Calculated properties

With r2SCAN+rVV10, we obtain for CsTlAg2Br4 [I222] an electron effective mass along [001] of 1.2 m0, an electron effective mass along [010] of 1.2 m0 and an electron m* (∥ a) of 1.5 m0.
Calculations on SrInPaO5 [#15] with r2SCAN meta-GGA yield a mn* at 15° to the bc-plane normal of 0.63 m0, an effective electron mass at 15° to the c direction of 0.70 m0 and an electron effective mass along [010] of 0.71 m0.
Calculations on K2AgCr2O8·2H2O [#2] with r2SCAN meta-GGA yield an effective electron mass at 23° to the [10−1] direction of 30 m0.
Calculations on Ba2Cd2Sb3 [#12] with r2SCAN+rVV10 yield an electron effective mass along [010] of 0.16 m0, an effective electron mass at 15° to the c direction of 0.19 m0 and a mn* at 15° to the bc-plane normal of 3.2 m0.
Calculations on C7H5BrN2S [#2] with r2SCAN+rVV10 yield an electron effective mass at 6° from the b axis of 3.6 m0, an effective electron mass at 10° to the c direction of 5.2 m0 and a mn* at 2° to the bc-plane normal of 23 m0.
With r2SCAN meta-GGA, we obtain for K2HgF4 [Fdd2] an electron m* (∥ a) of 0.64 m0, an electron effective mass along [010] of 0.68 m0 and an electron effective mass along [001] of 0.79 m0.
With r2SCAN meta-GGA, we obtain for Hg-1212 (Ba2CaCu2HgO6) an electron eff. mass (ab plane) of 0.62 m0 and an electron effective mass along [001] of 20 m0.
With r2SCAN meta-GGA, we obtain for AgAuF6 [#148] an electron eff. mass (ab plane) of 1.4 m0 and an electron effective mass along [001] of 1.1 m0.
Calculations on PbSc2S4 [#62] with r2SCAN meta-GGA yield an electron effective mass along [010] of 0.81 m0, an electron m* (∥ a) of 0.86 m0 and an electron effective mass along [001] of 1.7 m0.
Calculations on TeSe2 [P1] with r2SCAN+rVV10 yield an electron effective mass m* along a direction tilted 21° from the reciprocal axis b* of 0.15 m0, an effective electron mass at 16° to the [01−1] direction of 0.21 m0 and a mn* at 8° to the bc-plane normal of 0.33 m0.
With r2SCAN+rVV10, we obtain for Cs2Li2TiSe4 [C222] an electron m* (∥ a) of 1.3 m0, an electron effective mass along [001] of 1.7 m0 and an electron effective mass along [010] of 5.9 m0.
With r2SCAN+rVV10, we obtain for CsRbOs2O8 [#12] an electron effective mass along [010] of 3.8 m0 and a conduction-band effective mass along the [10−1] axis of 6.7 m0.
With r2SCAN+rVV10, we obtain for SmYGeBr2 [P3m1] an electron eff. mass (ab plane) of 0.23 m0 and an electron effective mass along [001] of 1.1 m0.
Calculations on Ag4PbP10 [#160] with r2SCAN meta-GGA yield an electron eff. mass (ab plane) of 0.21 m0 and an electron effective mass along [001] of 0.39 m0.
With r2SCAN+rVV10, we obtain for Sn2Sb2Te5 [#164] an electron eff. mass (ab plane) of 0.13 m0 and an electron effective mass along [001] of 0.65 m0.
Calculations on La2Te2S [#36] with r2SCAN+rVV10 yield an electron m* (∥ a) of 0.36 m0, an electron effective mass along [001] of 0.87 m0 and an electron effective mass along [010] of 1.0 m0.